With r2SCAN + SOC, we obtain for MnGaTaO6 (space group P4_2nm, tetragonal) an orbital moment of Mn for a-axis magnetisation of -0.022 μ_B.
Calculations on RbLi2TeI (space group I4mm, tetragonal) with r2SCAN+rVV10 yield an E_above_hull of 60 meV per atom, a cohesive energy per atom of 2.94 eV per atom, a calculated density of 3.75 g/cm3 and a ΔH_f (incl. SOC) of -1.322 eV per atom.
With DFT-PBEsol, we obtain for MgAuZn2 (space group I4/mmm) a mean ρ_0 × λ over crystal directions of 13.14 10⁻¹⁶ Ω m², an ab-plane ρ × λ of 11.83 10⁻¹⁶ Ω m², a ρλ product along [001] of 16.90 10⁻¹⁶ Ω m², a Voigt-Reuss-Hill Poisson ratio ν_VRH of 0.337, a polycrystalline longitudinal elastic wave velocity v_l of 3.897 km s⁻¹ and a transverse sound velocity v_t of the polycrystalline aggregate of 1.935 km s⁻¹.
Calculations on Rb6AlSb3 (space group P2_1/m, monoclinic) with G0W0 with spin-orbit coupling yield a calculated energy gap of 1.33 eV.
With DFT-r2SCAN, we obtain for Zr2SiP3 (space group P-4m2, tetragonal) a L* of 74, a CIE 1976 a* coordinate of 0.00, a CIELAB b* (+ yellow, − blue) of -2 and a chroma in the CIE L*a*b* colour space of 2.
With r2SCAN+rVV10, we obtain for AgPb4O4Cl (space group P4/n, tetragonal) a shear modulus G of 15.1 GPa, an elastic modulus of 37.5 GPa, a ν of 0.24, a calculated density of 8.27 g/cm3, a bulk modulus −V(∂P/∂V) of 23.6 GPa and an A^U of 1.0.
With r2SCAN+U, we obtain for Ni3Mn2Cr(PO4)6 (space group P1, triclinic) an orbital-resolved DOS at E_F for Ni 3d (eV⁻¹ per Ni atom) of 0.20, an orbital-resolved DOS at E_F for Mn 3d (eV⁻¹ per Mn atom) of 0.083, an orbital-resolved DOS at E_F for Cr 3d (eV⁻¹ per Cr atom) of 0.35, an orbital-resolved DOS at E_F for P 3p (eV⁻¹ per P atom) of 0.006 and an orbital-resolved DOS at E_F for O 2p (eV⁻¹ per O atom) of 0.12.
With DFT-r2SCAN, we obtain for baddeleyite-type scandium oxyfluoride (at 600 K) a median free path of the heat carriers of 3.6 nm, a median group velocity of heat-carrying phonons of 3.6 km s⁻¹ and a τ_median of heat-conducting phonons of 1.1 ps.
With r2SCAN+rVV10 with HSE06 band edges, we obtain for Te on In's site in CuInTe2 (space group I-42d) (in the growth that favours it most) a defect formation energy of the +1 charge state for E_F at the valence band edge of 0.94 eV, a defect formation energy of the 0 charge state for E_F at the valence band edge of 1.27 eV, a defect formation energy of the -1 charge state for E_F at the valence band edge of 1.90 eV, a defect formation energy of the -2 charge state for E_F at the valence band edge of 3.00 eV and a defect formation energy of the -3 charge state for E_F at the valence band edge of 4.28 eV.
With PBEsol+D3, we obtain for Na2CdO2 (space group I4/mmm) (remark: without LO-TO splitting) a highest phonon wavenumber at q = 0 (without LO–TO splitting) of 631 1/cm.
Calculations on RbReCl6 (space group R-3, rhombohedral) with r2SCAN+rVV10 yield a magnetic moment at the Re site of 1.25 μ_B.
With DFT-PBEsol, we obtain for the (100) surface of Hf5In2 (space group C2/m, monoclinic) (18.9 Å film) a vacuum work function of 3.76 eV.
With r2SCAN+U, we obtain for CaPuV2O8 (space group I-4m2, tetragonal) an energy separation between the spin-up and spin-down valence band maxima of 0.20 eV and an E_CBM(opposite spin) − E_CBM of 0.94 eV.
Calculations on In4AlP5 (space group R3m, rhombohedral) with BEEF-vdW yield a volume of 25.5 A^3/atom.
Calculations on Mg3Cu8In (space group P3m1) with DFT-r2SCAN yield a real part of the dielectric function at 633 nm of -14 and an imaginary relative permittivity (2nk) at 633 nm of 12.
With DFT-PBEsol, we obtain for a neutral Cu interstitial (Cu_i) in Cd5STe4 (space group Cm, monoclinic) (30-atom cell) (remark: doubtful: the moment doesn't fit the electron count, so bands are partly filled on this k-mesh) a calculated occupied-unoccupied gap of 0.000 eV.